First-principles data

Within r²SCAN, Hf₂Ru₆C in Fm-3m is found to have a B0 of 269 GPa.
Ag4NiAu in P4/mmm (on the lattice of Rh4NiAu) was studied in r²SCAN, where its frequency of the lowest Γ-point optical mode (negative values denote imaginary frequencies) equals 70.94 cm-1.
The 121Sb nuclear gamma resonance (NGR) spectrum of Ni₃Sb₂Se₂ in C2/m was studied in r²SCAN, where its average isomer shift relative to InSb equals -2.62 mm/s.
Within r²SCAN, ScHf6N8 in Fm-3m (remark: metallic, and in good metals electrons carry most of the heat) is found to have a κel at room temperature from the Wiedemann–Franz relation of 44 W/m-K, a ratio of bulk to shear moduli (K/G) of 1.37, a P-wave velocity VP of 6.66 km/s, a shear-wave speed cs of 4.05 km/s, a Debye velocity of 4.47 km/s, a Debye temperature (ΘD) of 581 K and a minimal lattice thermal conductivity (k_min) of 1.6 W/m-K.
Within r²SCAN, Mg₄IrPt₃ in P4/mmm is found to have a modulus of rigidity of 59.2 GPa, an elastic modulus of 156 GPa, a negative ratio of transverse to axial strain of 0.32, a theoretical density of 12 g/cm³, an inverse volume compressibility of 142 GPa and a universal anisotropy index (5G_V/GR + KV/KR − 6) of 2.0.
TlTaS₂ in P6₃/mmc was studied in r²SCAN+rVV10, where its calculated E_gap with SO coupling equals 0.00 eV.
the ZrSiTe/1L-SnO contact was studied in r²SCAN+rVV10 with HSE06 band edges (remark: this method failed a lab check: a barrier's change between two contacts, against spectra), where its Schottky barrier Φn equals 2.05 eV and its Schottky barrier Φp equals 1.93 eV.
CoAuS₂ in R-3m was studied in HSE, where its ε∞ equals 10.5, its real part of the refractive index equals 3.23, its birefringence equals 0.038, its R (below Eg) equals 0.278 and its electronic contribution to the polarizability equals 12.2 Å³ per formula unit.
ScPt₂Zn₃ in P6/mmm was studied in r²SCAN, where its density of states at the Fermi energy including spin-orbit interaction equals 0.52 per eV per atom and its E_coh with spin-orbit coupling equals 3.83 eV per atom.
Within r²SCAN, SrGa₂O₄ in P2₁ is found to have a stiffness coefficient c11 of 144 GPa, a stiffness coefficient c12 of 68.8 GPa, a stiffness coefficient c13 of 50.9 GPa, a stiffness coefficient c22 of 121 GPa, a stiffness coefficient c23 of 35.4 GPa and a stiffness coefficient c33 of 103 GPa.
Within r²SCAN, Sr2Rh4SnBi3 in P-4m2 is found to have a stiffness coefficient c11 of 121 GPa, a stiffness coefficient c12 of 57.8 GPa, a stiffness coefficient c13 of 81.7 GPa, a stiffness coefficient c33 of 123 GPa, a stiffness coefficient c44 of 25.0 GPa and a stiffness coefficient c66 of 19.5 GPa.
Within r²SCAN, Hf₄GeAs in P4/mcc is found to have an unscreened Drude plasma frequency ħω_p of 3.86 eV, a minimum unscreened plasma energy over polarizations of 2.30 eV, a lowest plasmon energy ħω_pl of 18.81 eV, a solar-weighted absorptance of an optically thick sample of 46 %, a daylight transmittance of a 10 nm film of 24 % and an energy width ΔE of the hyperbolic window of 0.00 eV.
Within RPA@r²SCAN, ZnAl₂ZrN₄ in Pm is found to have a formation energy from the elements of -1.18 eV per atom.
Within r²SCAN, orthorhombic Y₃Ge₅ is found to have an atomic volume of 21.5 Å3/atom.
Zr3Rh2Pd in Cmmm was studied in r²SCAN, where its Zr–Rh nearest-neighbor distance equals 2.80 angstrom and its Zr–Pd nearest-neighbor distance equals 2.86 angstrom.
Fe₇Co₂ in P-3m1 was studied in r²SCAN, where its interband part of Im ε(ω) at a photon energy of 3 eV equals 15 and its interband part of Im ε(ω) at a photon energy of 5 eV equals 5.9.